Calculated properties

When aluminum phosphate (P6̄m2) is calculated with SCAN, the E_f is -2.17 eV atom⁻¹. Experimentally, AlPO4 (phase not stated) has a formation enthalpy of -1733.8 kJ/mol (single crystal, 298 K).
When CuNi (Pmma) is calculated with DFT-HSE06, the E_f is 0.17 eV atom⁻¹.
When Pt₆RhTi (P4/mmm) is calculated with DFT-r2SCAN, the E_f is -0.46 eV atom⁻¹.
We ran revTPSS on Hg₆Cs₂S₇ (P4₂nm) and found that its E_f is -0.42 eV atom⁻¹.
When CoFe₂CrP₂ (Pmc2₁) is calculated with DFT-r2SCAN, the E_f is -0.43 eV atom⁻¹.
When CsGeIBr₂ (P4/mmm) is calculated with r²SCAN+rVV10, the E_f is -1.12 eV atom⁻¹.
When zinc silicon phosphide (Pna2₁) is calculated with DFT-PBEsol, the E_f is -0.31 eV atom⁻¹. As measured, ZnSiP2 (I-42d) has a formation enthalpy of -123.9 kJ/mol.
We ran DFT-r2SCAN on Zn₄Ir (C2/c) (no spin) and found that its E_f is -0.25 eV atom⁻¹.
We ran DFT-HSE06 on Ti₄Mg₂CN (P3̄m1) (remark: doubtful: it includes the strain energy of another functional's geometry) and found that its E_f is -0.79 eV atom⁻¹.
We ran rMS-RPBEl on CdMg₅ (Amm2) and found that its E_f is -0.05 eV atom⁻¹.
We ran DFT-r2SCAN on YSc5Cu6 (Immm) and found that its E_f is -0.25 eV atom⁻¹.
We ran r²SCAN+rVV10 on Ba4AgAl (P4/mmm) and found that its E_f is -0.14 eV atom⁻¹.